Simulation summary

We ran HSE06+D3 on GeSb2Se5 [P21/m] and found that its net spin moment is 0.0 μ_B/atom.
We ran r2SCAN+rVV10 on C6H10CuN8O6 [P-1] and found that its net spin moment is 0.0 μ_B/atom.
We ran r²SCAN on red copper oxide (Cu$_{2}$O) [P6$_{4}$22, no. 181] and found that its net spin moment is 0.0 μ_B/atom.
When TiCoPt [Cmcm, no. 63] is calculated with r²SCAN, the net spin moment is 0.0 μ_B/atom.
When rutile iron difluoride [P4$_{2}$/mnm, no. 136] is calculated with r2SCAN+U (remark: in its own antiferromagnetic order), the net spin moment is 0.0 μ_B/atom. Experimentally, FeF2 (amorphous) has a saturation moment per atom of 1.3 μB (film, approximate; saturated at high field, below 21 K, magnetization).
We ran r2SCAN+U on manganese(II) aluminate spinel and found that its net spin moment is 0.0 μ_B/atom.
When Ac$_{2}$UPuN$_{4}$ [P2/m, no. 10] is calculated with r²SCAN, the net spin moment is 0.0 μ_B/atom.
We ran r²SCAN on Cs3RbOs2O8 [P-3m1] and found that its net spin moment is 0.0 μ_B/atom.
We ran r2SCAN+D4 on C$_{4}$H$_{2}$ON$_{3}$ClF$_{6}$ [P2$_{1}$/c, no. 14] and found that its net spin moment is 0.0 μ_B/atom.
When La16Rh15In8B [Imm2] is calculated with PBEsol, the net spin moment is 0.0 μ_B/atom.
When PbBi$_{4}$Te$_{7}$ [P-3m1, no. 164] is calculated with r2SCAN+rVV10, the net spin moment is 0.0 μ_B/atom.
When CoNpF$_{6}$ [R-3m, no. 166] is calculated with r2SCAN+U, the net spin moment is 0.8 μ_B/atom.
We ran r2SCAN+rVV10 on VAu$_{5}$BeSb$_{3}$ [Cm, no. 8] and found that its net spin moment is 0.0 μ_B/atom.
When BaMg$_{4}$Ag$_{2}$Au [R-3m, no. 166] is calculated with r²SCAN, the net spin moment is 0.1 μ_B/atom.
When Lu$_{2}$AsTe [R-3m, no. 166] is calculated with r2SCAN+rVV10, the net spin moment is 0.0 μ_B/atom.
We ran SOGGA on Fe4CoNi3B4 [Amm2] and found that its net spin moment is 0.8 μ_B/atom.
When Rh$_{3}$IrZn [C2/m, no. 12] is calculated with r²SCAN, the net spin moment is 0.0 μ_B/atom.
We ran r2SCAN+U on dipotassium manganate (K$_{2}$MnO$_{4}$) [Pnma, no. 62] (remark: the magnetic order is undecided) and found that its net spin moment is 0.1 μ_B/atom.
When Eu$_{3}$NbN$_{4}$ [Fmm2, no. 42] is calculated with r²SCAN, the net spin moment is 2.5 μ_B/atom.
We ran TM on CsNpCuS$_{3}$ [Cmcm, no. 63] and found that its net spin moment is 0.5 μ_B/atom.
When Sr$_{2}$NpO$_{4}$ [Pbam, no. 55] is calculated with r²SCAN, the net spin moment is 0.4 μ_B/atom.
We ran r²SCAN on Na2MnSnSe4 [I-4] and found that its net spin moment is 0.0 μ_B/atom.
We ran r2SCAN+U on Cs$_{2}$Ni(NO$_{3}$)$_{4}$ [P-1, no. 2] and found that its net spin moment is 0.1 μ_B/atom.
When Cu$_{4}$MnNiGe$_{2}$S$_{8}$ [Amm2, no. 38] is calculated with TM, the net spin moment is 0.4 μ_B/atom.
We ran r2SCAN+rVV10 on WTeSe [C2/m, no. 12] and found that its net spin moment is 0.0 μ_B/atom.
When Hf$_{4}$FeNiP$_{2}$ [Pm, no. 6] is calculated with r²SCAN, the net spin moment is 0.0 μ_B/atom.
When TaNbSi$_{2}$N$_{6}$ [P3m1, no. 156] is calculated with r²SCAN, the net spin moment is 0.0 μ_B/atom.
When B1 Ho1 Ni2 [#181] is calculated with r2SCAN+rVV10 (remark: 4f moments left out), the net spin moment is 0.0 μ_B/atom.
When Mo$_{2}$CoRu [I4/mmm, no. 139] is calculated with r²SCAN, the net spin moment is 0.0 μ_B/atom.
We ran HSE06+D3 on elemental phosphorus (P) [P-1, no. 2] and found that its net spin moment is 0.0 μ_B/atom.
We ran vdW-DF-cx on Hg$_{4}$Zn [I4/mmm, no. 139] and found that its net spin moment is 0.0 μ_B/atom.
When Y$_{3}$NiO$_{6}$ [P2$_{1}$/c, no. 14] is calculated with r2SCAN+U, the net spin moment is 0.0 μ_B/atom.